{"compound": "ordered Ta0.2Nb0.8P", "space_group": "C2/m", "method": "MACE-MPA-0 (machine-learned potential)", "unit cell volume [Å³]": 322.9, "number of atoms in the cell": 20, "volume per atom [Å³]": 16.14}
{"compound": "Li3TaSe4", "space_group": "P-43m", "method": "HSE06 hybrid DFT", "volume of the unit cell (8 atoms) [Å³]": 248.5}